DFT results

tetragonal HfNb2N3 [I4/mmm]
functional: GGA-PBEsol
conventional cell volume (Z = 2): 130.4 Å³

monoclinic KAgH2 [C2/m]
functional: r²SCAN
conventional cell volume (16 atoms): 306.8 Å³

tetragonal AlPSe4 [I-4]
functional: vdW-DF-C09
conventional cell volume (12 atoms): 304.4 Å³
volume per atom: 25.37 Å³

orthorhombic BaCa2Zn2 [Cmmm]
functional: GGA-PBEsol
conventional cell volume: 317.8 Å³
number of formula units Z: 2
volume per atom: 31.78 Å³

trigonal titanium(IV) oxide (TiO2) [P3_221]
functional: PET-OMat-S+D3(BJ) (machine-learned potential)
conventional cell volume (9 atoms): 179.4 Å³

monoclinic CuFeO(PO4) [C2/c]
functional: r2SCANh
conventional cell volume (32 atoms): 342.4 Å³
volume per atom: 10.70 Å³

tetragonal MgZn5Ga8 [I-4]
functional: r²SCAN
conventional cell volume (28 atoms): 489.7 Å³

rhombohedral CuIn3 [R-3m]
functional: GGA-PBE
conventional cell volume (hexagonal axes): 280.8 Å³
number of formula units Z: 3

trigonal K4SeSO6 [P3m1]
functional: r2SCAN+D3(BJ)
conventional cell volume: 215.7 Å³
number of atoms in the cell: 12

tetragonal RhCu2Al [P4mm]
functional: PET-OMat-S (machine-learned potential)
conventional cell volume (Z = 1): 51.55 Å³
volume per atom: 12.89 Å³

triclinic Na2CdZn3AlGaSe8 [P1]
functional: r²SCAN
conventional cell volume: 407.8 Å³
number of atoms in the cell: 16
volume per atom: 25.49 Å³

LuCoGa5 [P4/mmm]
functional: r²SCAN
conventional cell volume: 114.5 Å³
number of atoms in the cell: 7